First-principles data

crystal & space group & functional & remark & bulk-to-shear modulus ratio & longitudinal sound velocity [km s⁻¹] & speed of sound (transverse waves) [km s⁻¹] & average sound speed v$_{avg}$ [km s⁻¹] & θ$_{D}$ [K] & minimum lattice thermal conductivity κ$_{min}$ [W/(m·K)] \\
\hline
RhInBi & F$\bar{4}$3m & r²SCAN & metallic, and in good metals electrons carry most of the heat & 3.45 & 3.65 & 1.67 & 1.88 & 197 & 0.48 \\